## RhOCl2 in P4_2/mcm, no. 132
r2SCAN+rVV10 results
density: 4.16 g/cm³
energy above competing phases: 213 meV/atom
cohesive energy: 3.49 eV/atom
states at Fermi level: 0.25 per eV per atom